Calculated properties

At the PET-OMat-S (machine-learned potential) level, Zr10Ga2CdIn3 [Fmm2, #42] shows a cell volume V (Z = 4) of 1397 Å³.

According to CHGNet 0.3.0 (machine-learned potential), anatase HfO2 has a volume of the conventional unit cell of 170.5 Å³ and a number of formula units Z of 4.

At the r²SCAN level, PdPbSn [Cmce, #64] shows a volume of the conventional unit cell of 561.6 Å³ and a number of formula units Z of 8.

At the GGA-PBE level, Zr2GeSiO8 [I-4m2, #119] shows a volume of the unit cell of 279.6 Å³ and a number of formula units Z of 2.

At the GGA-PBE level, Pb2ZrNbO6 [R3m, #160] shows a unit cell volume (hexagonal axes, Z = 3) of 427.3 Å³.

At the PBE+D3 level, Si(NH3)H3I [Pmn21, #31] shows a conventional cell volume of 243.0 Å³, a number of atoms in the cell of 18 and a volume per atom of 13.50 Å³.

At the r²SCAN level, NaBiZr2O6 [Imm2, #44] shows a volume of the conventional unit cell (20 atoms) of 268.9 Å³.

At the GGA-PBEsol level, Pb2FeTaO6 [P4/mmm, #123] (remark: not the ground state; doubtful) shows a unit cell volume of 125.0 Å³, a number of formula units Z of 1 and a volume per atom of 12.50 Å³.